{"formula": "B2 CoGa", "xc": "vdW-DF3-opt2", "conventional cell volume [Å³]": 23.16, "number of atoms in the cell": 2}
{"formula": "MgY4Zn2Al", "sg": "R-3m, #166", "xc": "HSE", "conventional cell volume (hexagonal axes) [Å³]": 583.8, "number of formula units Z": 3}
{"formula": "alpha-cristobalite SiO2", "sg": "P41212, #92", "xc": "BKS (force field)", "conventional cell volume [Å³]": 158.1, "number of formula units Z": 4}
{"formula": "MgTiGa2", "sg": "P4/mmm", "xc": "r²SCAN", "conventional cell volume (4 atoms) [Å³]": 64.70}
{"formula": "InBiFe2O6", "sg": "R3", "xc": "GGA-PBE", "conventional cell volume (hexagonal axes, 30 atoms) [Å³]": 365.3}
{"formula": "InAl3O6", "sg": "C2/m, #12", "xc": "GGA-PBEsol", "conventional cell volume [Å³]": 215.6, "number of formula units Z": 2}
{"formula": "Pt2Al", "sg": "Fm-3m, #225", "xc": "HSE", "conventional cell volume (12 atoms) [Å³]": 191.8, "volume per atom [Å³]": 15.99}
{"formula": "TaVP", "sg": "Pnma, #62", "xc": "r²SCAN", "conventional cell volume (12 atoms) [Å³]": 165.5, "volume per atom [Å³]": 13.79}
{"formula": "GaInAsSb", "sg": "R3m, #160", "xc": "DFT-LDA", "conventional cell volume (hexagonal axes, 12 atoms) [Å³]": 331.7}
{"formula": "Nb3CrC4", "sg": "Pm-3m", "xc": "DFT-LDA", "conventional cell volume (Z = 1) [Å³]": 82.84, "volume per atom [Å³]": 10.36}
{"formula": "Li2ClF", "sg": "P4/mmm, #123", "xc": "revTPSS", "conventional cell volume [Å³]": 51.79, "number of formula units Z": 1, "volume per atom [Å³]": 12.95}
{"formula": "BaMgAl2", "sg": "C2/m, #12", "xc": "BEEF-vdW", "conventional cell volume [Å³]": 237.2, "number of atoms in the cell": 8, "volume per atom [Å³]": 29.65}
{"formula": "wurtzite CdTe", "sg": "P63mc, #186", "xc": "MACE-MPA-0 (machine-learned potential)", "conventional cell volume [Å³]": 147.4, "number of atoms in the cell": 4}
{"formula": "L10 FePt", "xc": "GGA-PBE", "conventional cell volume (Z = 1) [Å³]": 28.24}
{"formula": "BiInSb2S6", "sg": "Imm2", "xc": "HSE", "conventional cell volume (Z = 2) [Å³]": 471.3}
{"formula": "NaLiNb2S6", "sg": "R32, #155", "xc": "SevenNet-0 (machine-learned potential)", "conventional cell volume (hexagonal axes) [Å³]": 631.5, "number of formula units Z": 3}